Simulation summary

According to r2SCAN, AsLi3O4 (P-43n, No. 218) has a unit cell volume (16 atoms) of 163.3 Å³.

At the r2SCAN level, Ga4Ni8Sc2TaZr (Imm2, No. 44) shows a unit cell volume of 449.1 Å³, a number of formula units Z of 2 and a volume per atom of 14.03 Å³.

According to r2SCAN, TiPtCu2 (Pmm2) has a unit cell volume (Z = 1) of 54.72 Å³.

At the r2SCAN level, In2C (P-3) shows a unit cell volume (72 atoms) of 1604 Å³ and a volume per atom of 22.28 Å³.

According to PBE, HoCoNi8Pb2 intermetallic (I41/amd, No. 141) has a unit cell volume (Z = 4) of 696.5 Å³.

At the LDA level, GeHfN4Sn2 (Cm, No. 8) shows a unit cell volume of 236.3 Å³ and a number of formula units Z of 2.

According to r2SCAN+rVV10, Li2AgIn intermetallic (F-43m, No. 216) has a unit cell volume (16 atoms) of 276.3 Å³.

According to r2SCAN+rVV10, cesium mercury scandium chloride (CsHg2ScCl6) (C2/m, No. 12) has a unit cell volume of 537.0 Å³ and a number of atoms in the cell of 20.

According to AM05, CaBi2 intermetallic (Cmcm, No. 63) has a unit cell volume (Z = 4) of 359.8 Å³.

At the MACE-MPA-0 (machine-learned potential) level, CdNaPSe4 (I-4, No. 82) (remark: doubtful: it relaxed to a cell whose proportions differ from the given one's by over 8%) shows a unit cell volume (Z = 2) of 441.4 Å³ and a volume per atom of 31.53 Å³.

At the SevenNet-l3i5 (machine-learned potential) level, TiPt2Zn2 intermetallic (C2/m, No. 12) shows a unit cell volume of 149.8 Å³ and a number of formula units Z of 2.

At the r2SCAN level, platinum silver boride (Pt9Ag3B5) (P-62m, No. 189) shows a unit cell volume (17 atoms) of 222.0 Å³ and a volume per atom of 13.06 Å³.

According to MACE-MPA-0 (machine-learned potential), NiAg2Cu4 intermetallic (Cm, No. 8) has a unit cell volume of 190.4 Å³ and a number of formula units Z of 2.

According to HSE06, chalcopyrite CdP2Sn has a unit cell volume of 407.6 Å³ and a number of formula units Z of 4.

At the r2SCAN level, LuTaSe4 (C2/c) shows a unit cell volume (24 atoms) of 581.7 Å³ and a volume per atom of 24.24 Å³.

At the r2SCAN+rVV10 level, K2NaAlH6 (Fm-3m) shows a unit cell volume (Z = 4) of 512.0 Å³.

According to PBEsol, calcium silver aluminum germanide (CaAgAl4Ge2) (R-3m, No. 166) has a unit cell volume (hexagonal axes) of 482.4 Å³ and a number of formula units Z of 3.

According to r2SCAN, zirconium niobium germanide (ZrNbGe) (P4/nmm, No. 129) has a unit cell volume of 112.1 Å³, a number of atoms in the cell of 6 and a volume per atom of 18.69 Å³.

At the HSE06 level, CNTh (C2/m, No. 12) shows a unit cell volume of 201.7 Å³ and a number of formula units Z of 4.

According to PBEsol, cesium potassium yttrium chloride (Cs2KYCl6) (Fm-3m, No. 225) has a unit cell volume (Z = 4) of 1362 Å³ and a volume per atom of 34.05 Å³.

According to PBEsol, In (I4/mmm, No. 139) has a unit cell volume (2 atoms) of 51.19 Å³.

According to r2SCAN, CNNbTa (R3m, No. 160) has a unit cell volume (hexagonal axes) of 132.4 Å³, a number of atoms in the cell of 12 and a volume per atom of 11.04 Å³.

At the r2SCAN0 level, cesium lithium lutetium fluoride (Cs2LiLuF6) (Fm-3m, No. 225) shows a unit cell volume of 664.0 Å³, a number of atoms in the cell of 40 and a volume per atom of 16.60 Å³.

At the CHGNet 0.3.0 (machine-learned potential) level, spinel CdIn2O4 (Fd-3m) shows a unit cell volume of 810.7 Å³, a number of atoms in the cell of 56 and a volume per atom of 14.48 Å³.